Computed values

| Formula | Space group | Method | Calculated energy gap [eV] | measured |
|---|---|---|---|---|
| GaZnBaF$_{7}$ | P2$_{1}$/c, #14 | r2SCAN0 | 8.80 | - |
| Y5GaTe5 | C2/m | HSE06 | 0.00 | - |
| NbSbO$_{4}$ | Pna2$_{1}$, #33 | r2SCANh | 3.70 | band gap 3.12 eV (powder) |
| NpGaCl$_{4}$ | R$\bar{3}$m, #166 | r2SCAN+rVV10 | 1.70 | - |